Crystal & Symmetry & Case & Functional & Remark & Result \\
\hline
GaBa3O4F & I4/mcm & - & DFT (r2SCAN) & - & static relative permittivity 23.0 \\
Au2Ag & I41/amd & neutral Au vacancy (next to 4 Ag and 8 Au), 24-atom cell, Ag-rich & DFT-PBEsol & - & defect formation enthalpy ΔHf 0.68 eV \\
AlAu2Sc2 & P4/mbm & - & DFT (r2SCAN) & - & mean Bader atomic volume of scandium 10.9 Å^3; mean Bader atomic volume of gold 28.2 Å^3; mean Bader atomic volume of aluminum 18.6 Å^3 \\
Mg2SiO4 & Cmc21 & - & DFT (r2SCAN) & - & average electron effective mass 0.39 m_e \\
TaNb2O6 & P42/mnm & - & DFT (r2SCAN) & - & formation energy from the elements -2.81 eV atom⁻¹ \\
PbSnO3 & C2/m & (100) surface, 12.5 Å film & hybrid DFT (HSE06) & - & surface electron affinity 4.14 eV \\
Zr2IrSi2 & P4/mbm & - & DFT (r2SCAN) & - & g(EF) 0.45 per eV per atom \\
CrPdRb2S4 & Fddd & - & r2SCAN+rVV10 & - & formation energy from the elements -0.94 eV atom⁻¹ \\
ZnCoZrSc & P4mm & - & DFT (r2SCAN) & metallic, and in good metals electrons carry most of the heat & B/G 1.82; compressional wave velocity 5.35 km s⁻¹; shear-wave speed cs 3.01 km s⁻¹; Debye sound velocity vD 3.35 km s⁻¹; θ_Debye 386 K; amorphous limit of the lattice thermal conductivity 0.94 W/(m·K) \\
Ru3Nb2Ge2 & R3m & - & r2SCAN + SOC & The undoped crystal's own electrons and holes change the coefficient by 10 μV/K or more up to 10¹⁸ per cm³ at 300 K, up to 10¹⁹ at 600 K and up to 10²⁰ at 900 K, and the second set's often at heavier doping and lower temperature too. Those values, of which some even have their sign reversed, hang on the gap, and on giving electrons and holes the same relaxation time. HSE06 gives these bands a gap of 0.69 eV & Seebeck tensor component Saa at 300 K without doping -56 uV/K; Seebeck tensor component Saa at 600 K without doping -32 uV/K; Seebeck tensor component Saa at 900 K without doping -17 uV/K; Sc (undoped, 300 K) -483 uV/K; Sc (undoped, 600 K) -268 uV/K; Sc (undoped, 900 K) -193 uV/K \\
Mn5P & Cmmm & - & DFT (r2SCAN) & - & formation energy from the elements -0.15 eV atom⁻¹ \\
Al2Cu4HfCa & P-6m2 & - & DFT (r2SCAN) & - & average Ca Bader charge 1.36 e; average Hf Bader charge 1.54 e; average Cu Bader charge -1.28 e; average Al Bader charge 1.11 e \\
Sr3Ca2Rh2 & C2/m & - & DFT (r2SCAN) & - & shear modulus of elasticity 13.4 GPa; Young's modulus 34.4 GPa; Poisson's ratio (μ) 0.28; calculated density 4.03 g cm⁻³; K 25.7 GPa; Ranganathan–Ostoja-Starzewski anisotropy index 0.60 \\
V2Cr2MgS8 & Imm2 & temperature: 300 K & DFT (r2SCAN) & - & lattice thermal conductivity κL of an individual 100 nm crystallite along the a axis 1.3 W/(m·K); b-axis lattice thermal conductivity of a single 100 nm grain 1.1 W/(m·K); lattice thermal conductivity along the c axis within a single 100 nm grain 0.97 W/(m·K) \\
ZrGeO4 & Cmmm & - & DFT-PBEsol & - & formation energy from the elements -2.54 eV atom⁻¹ \\
GaNa4I5 & I4/m & - & MACE-MPA-0 (machine-learned potential) & without LO-TO splitting & highest Γ-point phonon frequency 118 1/cm \\